r2SCAN+rVV10 with HSE06 band edges run on C10Cl8 (space group P21/c), S on Cl's site, site 4e at 0.47 0.5 0.16 finished: ZPL position for hole capture by a center of charge -1 = 1.70 eV, structural relaxation energy after a defect of charge -1 captures a hole = 0.07 eV, photoluminescence peak energy for radiative recombination of a valence-band hole with the defect in charge state -1 = 1.63 eV, emission linewidth at 300 K for hole capture by the -1 charge state = 0.15 eV
DFT-HSE06 run on strontium gallate (space group P2_1/c), Ga on the Sr site (Ga_Sr), Wyckoff 4e, x = 0.22, y = 0.61, z = 0.23 finished: ZPL position for hole capture by a center of charge 0 = 2.73 eV, structural relaxation energy after a defect of charge 0 captures a hole = 1.49 eV, mean energy of the phonons coupled to hole capture by a centre of charge 0 = 51 meV, classical barrier for nonradiative hole capture in charge state 0 = 0.26 eV, photoluminescence peak energy for radiative recombination of a valence-band hole with the defect in charge state 0 = 1.24 eV, emission linewidth at 300 K for hole capture by the 0 charge state = 0.75 eV
r2SCAN+rVV10 with HSE06 band edges run on Hg4BeSe5 (space group I-4), Se on the Hg site (Se_Hg) (remark: further charges may be stable) finished: zero-phonon transition energy for electron capture by the q = +1 defect = 0.43 eV, dFC (electron capture, initial charge state +1) = 0.49 eV, mean phonon energy Eph for capture of an electron by the +1 charge state = 19 meV, lower bound on the electron–phonon coupling strength (Huang–Rhys S) for electron capture at defect charge +1 = 25.7, classical ΔEb for nonradiative electron capture at charge +1 = 0.00 eV
r2SCAN with HSE06 band edges run on 3C-aluminum nitride, vacancy on the N sublattice (V_N) finished: zero-phonon transition energy for electron capture by the q = +2 defect = 3.42 eV, dFC (electron capture, initial charge state +2) = 1.04 eV, mean phonon energy Eph for capture of an electron by the +2 charge state = 59 meV, lower bound on the electron–phonon coupling strength (Huang–Rhys S) for electron capture at defect charge +2 = 17.6, classical ΔEb for nonradiative electron capture at charge +2 = 1.37 eV, vertical emission energy for radiative electron capture by the +2 state = 2.38 eV
r2SCAN with HSE06 band edges run on AgMgVO4 (space group Pnma), interstitial H finished: ZPL position for hole capture by a center of charge 0 = 2.76 eV, structural relaxation energy after a defect of charge 0 captures a hole = 0.70 eV, mean energy of the phonons coupled to hole capture by a centre of charge 0 = 77 meV, lower bound on the Huang–Rhys factor S for hole capture in charge state 0 = 9.1, classical barrier for nonradiative hole capture in charge state 0 = 1.50 eV, photoluminescence peak energy for radiative recombination of a valence-band hole with the defect in charge state 0 = 2.06 eV
r2SCAN with HSE06 band edges run on Mg3Al2Si3O12 (space group Ia-3d), Be on Al's site (remark: further charges may be stable) finished: zero-phonon transition energy for electron capture by the q = 0 defect = 5.37 eV, dFC (electron capture, initial charge state 0) = 1.67 eV, mean phonon energy Eph for capture of an electron by the 0 charge state = 74 meV, lower bound on the electron–phonon coupling strength (Huang–Rhys S) for electron capture at defect charge 0 = 22.5, classical ΔEb for nonradiative electron capture at charge 0 = 2.04 eV, vertical emission energy for radiative electron capture by the 0 state = 3.70 eV
r2SCAN+rVV10 with HSE06 band edges run on Rb2SrThS4 (space group P2/m), La on Sr's site (remark: further charges may be stable) finished: ZPL position for hole capture by a center of charge 0 = 2.89 eV, structural relaxation energy after a defect of charge 0 captures a hole = 0.38 eV, mean energy of the phonons coupled to hole capture by a centre of charge 0 = 28 meV, lower bound on the Huang–Rhys factor S for hole capture in charge state 0 = 13.7, classical barrier for nonradiative hole capture in charge state 0 = 4.11 eV, photoluminescence peak energy for radiative recombination of a valence-band hole with the defect in charge state 0 = 2.51 eV
r2SCAN with HSE06 band edges run on ordered Mg0.25Zn0.75S (space group I-42m), vacancy on the S sublattice (V_S) finished: zero-phonon transition energy for electron capture by the q = +1 defect = 2.02 eV, dFC (electron capture, initial charge state +1) = 1.11 eV, mean phonon energy Eph for capture of an electron by the +1 charge state = 18 meV, lower bound on the electron–phonon coupling strength (Huang–Rhys S) for electron capture at defect charge +1 = 62.4, classical ΔEb for nonradiative electron capture at charge +1 = 0.19 eV, vertical emission energy for radiative electron capture by the +1 state = 0.92 eV
r2SCAN with HSE06 band edges run on BeCdGe2P4 (space group I-4), interstitial H finished: zero-phonon transition energy for electron capture by the q = 0 defect = 0.96 eV, dFC (electron capture, initial charge state 0) = 0.46 eV, mean phonon energy Eph for capture of an electron by the 0 charge state = 74 meV, classical ΔEb for nonradiative electron capture at charge 0 = 0.14 eV, vertical emission energy for radiative electron capture by the 0 state = 0.50 eV, emission FWHM at 300 K for electron capture in charge state 0 = 0.46 eV
r2SCAN with HSE06 band edges run on scandium carbodiimide (space group R-3c), Al on the Sc site (Al_Sc) finished: zero-phonon transition energy for electron capture by the q = +1 defect = 4.05 eV, dFC (electron capture, initial charge state +1) = 0.76 eV, mean phonon energy Eph for capture of an electron by the +1 charge state = 67 meV, lower bound on the electron–phonon coupling strength (Huang–Rhys S) for electron capture at defect charge +1 = 11.5, classical ΔEb for nonradiative electron capture at charge +1 = 3.53 eV, vertical emission energy for radiative electron capture by the +1 state = 3.28 eV
r2SCAN with HSE06 band edges run on scheelite-type CaZnF4, vacancy on the F sublattice (V_F) finished: ZPL position for hole capture by a center of charge -1 = 5.46 eV, structural relaxation energy after a defect of charge -1 captures a hole = 2.55 eV, mean energy of the phonons coupled to hole capture by a centre of charge -1 = 34 meV, lower bound on the Huang–Rhys factor S for hole capture in charge state -1 = 76.1, classical barrier for nonradiative hole capture in charge state -1 = 0.82 eV, photoluminescence peak energy for radiative recombination of a valence-band hole with the defect in charge state -1 = 2.90 eV
r2SCAN with HSE06 band edges run on Ca3Al3NbSi2O14 (space group P321), Li on the Ca site (Li_Ca) finished: zero-phonon transition energy for electron capture by the q = 0 defect = 3.76 eV, dFC (electron capture, initial charge state 0) = 1.40 eV, mean phonon energy Eph for capture of an electron by the 0 charge state = 77 meV, lower bound on the electron–phonon coupling strength (Huang–Rhys S) for electron capture at defect charge 0 = 18.2, classical ΔEb for nonradiative electron capture at charge 0 = 0.99 eV, vertical emission energy for radiative electron capture by the 0 state = 2.36 eV
r2SCAN with HSE06 band edges run on HfO2 (space group Pca21), S on O's site, site 4a at 0.13 0.43 0.36 (remark: further charges may be stable) finished: zero-phonon transition energy for electron capture by the q = +2 defect = 3.99 eV, dFC (electron capture, initial charge state +2) = 2.84 eV, mean phonon energy Eph for capture of an electron by the +2 charge state = 47 meV, lower bound on the electron–phonon coupling strength (Huang–Rhys S) for electron capture at defect charge +2 = 60.8, classical ΔEb for nonradiative electron capture at charge +2 = 0.12 eV, vertical emission energy for radiative electron capture by the +2 state = 1.15 eV
r2SCAN with HSE06 band edges run on yttrium scandate (space group Ibca), N on the O site (N_O), at (0.12, 0.11, 0.16), Wyckoff 16f finished: zero-phonon transition energy for electron capture by the q = 0 defect = 3.20 eV, dFC (electron capture, initial charge state 0) = 1.15 eV, mean phonon energy Eph for capture of an electron by the 0 charge state = 56 meV, lower bound on the electron–phonon coupling strength (Huang–Rhys S) for electron capture at defect charge 0 = 20.5, vertical emission energy for radiative electron capture by the 0 state = 2.05 eV
r2SCAN with HSE06 band edges run on TlPt2Se3 (space group P-3m1), Cl on the Se site (Cl_Se) finished: ZPL position for hole capture by a center of charge 0 = 0.52 eV, structural relaxation energy after a defect of charge 0 captures a hole = 0.23 eV, mean energy of the phonons coupled to hole capture by a centre of charge 0 = 14 meV, lower bound on the Huang–Rhys factor S for hole capture in charge state 0 = 15.9, classical barrier for nonradiative hole capture in charge state 0 = 0.09 eV, photoluminescence peak energy for radiative recombination of a valence-band hole with the defect in charge state 0 = 0.29 eV
r2SCAN with HSE06 band edges run on Ag2Cd3P10 (space group R3m), O on the P site (O_P), Wyck. 9b, frac. coords. 0.18 0.82 0.24 (remark: further charges may be stable) finished: ZPL position for hole capture by a center of charge -1 = 0.81 eV, structural relaxation energy after a defect of charge -1 captures a hole = 0.25 eV, mean energy of the phonons coupled to hole capture by a centre of charge -1 = 24 meV, lower bound on the Huang–Rhys factor S for hole capture in charge state -1 = 10.3, classical barrier for nonradiative hole capture in charge state -1 = 0.33 eV, photoluminescence peak energy for radiative recombination of a valence-band hole with the defect in charge state -1 = 0.57 eV